Simulation summary

We ran r2SCAN meta-GGA on Hf₅Al₁₁ (space group P4mm, no. 99) and found that its number of electrons in occupied 5d states per Hf atom is 3.4, its centroid of the occupied Hf 5d PDOS (E_F = 0) is -2.36 eV, its number of electrons in occupied 3p states per Al atom is 2.1 and its centroid of the occupied Al 3p PDOS (E_F = 0) is -3.74 eV.
We ran r2SCAN meta-GGA on Ta₆Mo₃Ir (space group P2₁/m, no. 11) and found that its density of states at the Fermi level with spin-orbit coupling is 0.51 per eV per atom.
We ran r2SCAN meta-GGA on HgGe(PO₄)₂ (space group C2/m, no. 12) and found that its density of states effective mass for electrons is 0.54 m_0, its N_c at 300 K is 9.8e+18 cm⁻³, its gap to the next-higher conduction band is 2.90 eV, its valence-band hole effective mass is 1.6 m_0, its DOS effective mass m*_DOS (holes) is 1.9 m_0 and its valence-band effective DOS at 300 K is 6.7e+19 cm⁻³.
We ran r2SCAN+D3(BJ) on GeSnS₂Se₂ (space group Cm, no. 8) and found that its reciprocal of the direction-averaged inverse hole effective mass is 0.546 m_0.
When Sc5Si2Se2 (space group Cmce) is calculated with r2SCAN meta-GGA, the elastic stiffness C44 is 52.5 GPa, the elastic stiffness C55 is 51.4 GPa and the elastic stiffness C66 is 33.3 GPa.
We ran r2SCAN meta-GGA on HfTiGaC (space group P-3m1, no. 164) and found that its shear modulus of elasticity is 112 GPa, its elastic modulus is 269 GPa, its ν is 0.20, its density ρ is 8.55 g/cm^3, its bulk modulus −V(∂P/∂V) is 148 GPa and its universal anisotropy is 0.05.
We ran r2SCAN+rVV10 shifted to the HSE06 gap on Sr₃Cu₂O₄Br₂ (space group I4/mmm, no. 139) and found that its ordinary-ray index of refraction at a wavelength of 589 nm is 2.45 and its index of refraction for c-polarized light (589 nm) is 1.91.
We ran r2SCAN+rVV10 on a-In₁₁Sn₇Se₈₂ (at.%) (remark: a learned potential made the glass; its conductivities tend to be high) and found that its k_min(300 K) in the Cahill-Pohl model is 0.28 W m-1 K-1, its Cahill-Pohl lower limit to the thermal conductivity at high T is 0.28 W m-1 K-1, its longitudinal speed of sound is 2.33 km s⁻¹ and its S-wave velocity is 1.25 km s⁻¹.
We ran r2SCAN + spin-orbit coupling on HfPdSi (space group Pnma) (remark: The undoped crystal's own electrons and holes change the coefficient by 10 μV/K or more up to 10²⁰ per cm³ at 300 K, up to 10²¹ at 600 K and up to 10²¹ at 900 K, and the second set's often at heavier doping and lower temperature too. Those values, of which some even have their sign reversed, hang on the overlap, and on giving electrons and holes the same relaxation time. HSE06 gives these bands no gap) and found that its thermopower S (undoped, T = 300 K) is -1 μV K⁻¹, its thermopower S (undoped, T = 600 K) is -4 μV K⁻¹ and its thermopower S (undoped, T = 900 K) is -13 μV K⁻¹.
We ran r2SCAN+rVV10 on K2CuNbSe4 (space group Fddd) and found that its occupied Se 4p band centre relative to the VBM is -2.23 eV.
When Ba2CuNpS5 (space group Cmc21) is calculated with HSE06 hybrid DFT, the computed min. direct gap is 0.80 eV.
We ran HSE06 hybrid DFT on Se substituting for Si at the NiSi(010)/Si(001) interface (areal density 1.69 × 10¹⁴ cm⁻²) (remark: a lone dopant may differ; an idealized interface; the same calculation in r2SCAN failed its lab check) and found that its site energy w.r.t. the main interface site (substitutional, bulk-like Si) is 1.38 eV, its site energy when replacing a host atom in the third silicon atomic layer, with the main interface site taken as zero is 0.54 eV, its site energy when replacing a host atom in the second silicon atomic layer, with the main interface site taken as zero is 0.00 eV and its E_rel (Si site, NiSi interior, main interface site = 0) is 1.26 eV.